DFT results

Mg₃DyY₂ZnSi₂ (space group Amm2); PBEsol; volume of the unit cell (18 atoms) 379.4 Å³
Ca₃Pt₄Si₂ (space group C2/m); r2SCAN; cell volume (Z = 2) 357.8 Å³
ZrCo₆Ge₆ (space group P6/mmm); PBE; volume of the conventional unit cell (Z = 1) 173.0 Å³; volume per atom 13.31 Å³
InGaO₃ (space group R-3); LDA; conventional cell volume (hexagonal axes, 30 atoms) 331.0 Å³; volume per atom 11.03 Å³
La2PdIrIn4 (space group Amm2); PET-OMAD-S (machine-learned potential); unit cell volume (16 atoms) 363.9 Å³
PtAlO₂ (space group R-3m); r2SCAN; unit cell volume (hexagonal axes) 124.4 Å³; number of atoms in the cell 12; volume per atom 10.37 Å³
Rb₂ScAgBr₆ (space group I4/mmm); PBE; conventional cell volume (Z = 2) 674.5 Å³; volume per atom 33.72 Å³
CaMgNiGa₂ (space group P4/mmm); r2SCAN; unit cell volume (5 atoms) 98.92 Å³
AgCu₈ (space group C2/m); GFN1-xTB (tight binding); unit cell volume 260.7 Å³; number of atoms in the cell 18
AgP₂ (space group P2₁/c); PET-MAD-S 1.6 (machine-learned potential); unit cell volume (Z = 4) 227.8 Å³; volume per atom 18.98 Å³
SnGeO₂ (space group P4/nmm); rev-vdW-DF2; unit-cell volume 135.6 Å³; number of formula units Z 2
YIn₃N₄ (space group R-3m); PW91; conventional cell volume (hexagonal axes, 24 atoms) 328.0 Å³
Y2FeCo2 (space group Immm); r2SCAN; conventional cell volume (10 atoms) 180.8 Å³; volume per atom 18.08 Å³
LiTaO3 (space group R-3c); PBEsol; volume of the unit cell (hexagonal axes, Z = 6) 318.0 Å³; volume per atom 10.60 Å³
Mo2S3 (space group P21/m); rVV10; conventional cell volume 171.6 Å³; number of atoms in the cell 10; volume per atom 17.16 Å³
ZrTiRh (space group I4mm); r2SCAN+rVV10; unit cell volume 102.5 Å³; number of atoms in the cell 6; volume per atom 17.09 Å³
TiWPtAl₃ (space group Amm2); r2SCAN; cell volume 180.5 Å³; number of formula units Z 2
NaSbSe₂ (space group R-3m); r2SCAN; conventional cell volume (hexagonal axes, Z = 3) 310.1 Å³
Ba₃ZnNb₂O₉ (space group Cmmm); r2SCAN; cell volume V 417.9 Å³; number of atoms in the cell 30
Rb₂AgF₆ (space group C2/m); r2SCAN; volume of the unit cell (18 atoms) 296.6 Å³
Ca₃WO₆ (space group R3); r2SCAN; unit-cell volume (hexagonal axes, Z = 3) 399.3 Å³; volume per atom 13.31 Å³
Au; AM05; unit cell volume 67.94 Å³; number of atoms in the cell 4; volume per atom 16.99 Å³
Ca2InNbO6 (space group P21/c); RPBE; conventional cell volume (Z = 2) 263.8 Å³; volume per atom 13.19 Å³
SrAgAl₃Ga₃ (space group P4mm); PET-OMAD-S (machine-learned potential); volume of the unit cell 159.9 Å³; number of atoms in the cell 8; volume per atom 19.98 Å³
BaAgZn2 (space group R3m); r2SCAN; unit cell volume (hexagonal axes) 307.5 Å³; number of atoms in the cell 12
Th₂CBr₃ (space group C2/m); r2SCAN+rVV10; cell volume V 679.2 Å³; number of formula units Z 4
Mg₂NbN₃ (space group C2/c); PBEsol; volume of the conventional unit cell 292.5 Å³; number of atoms in the cell 24
V₃AuB₅ (space group P-3m1); r2SCAN; cell volume V 166.0 Å³; number of formula units Z 2
LiV2O4 (space group Imma); r2SCAN+U; conventional cell volume 281.7 Å³; number of formula units Z 4
Ta₂O₅ (space group C2/m); PBE+U; unit-cell volume (Z = 2) 257.7 Å³
Sc₃CoAl (space group P6₃/mmc); PBEsol; volume of the conventional unit cell (10 atoms) 194.8 Å³; volume per atom 19.48 Å³
Sc10FeRu (space group P-1); MACE-MPA-0 (machine-learned potential); unit cell volume 264.8 Å³; number of atoms in the cell 12